Calculations on HfWC2 [#187] with DFT (r2SCAN) yield a cell volume (Z = 1) of 46.18 Å³.

With hybrid DFT (HSE06), we obtain for RbIBr2 [#194] a cell volume (Z = 2) of 445.2 Å³.

With SevenNet-0 (machine-learned potential), we obtain for WSO6 [P4mm] a cell volume of 102.1 Å³ and a number of formula units Z of 1.

Calculations on CoVNb [#74] with DFT-PBEsol yield a cell volume (12 atoms) of 161.0 Å³ and a volume per atom of 13.42 Å³.